Calculations on K$_2$InH$_5$ (P4/mmm) with PET-OMAD-S (machine-learned potential) yield a unit cell volume of 137.4 Å³ and a number of formula units Z of 1.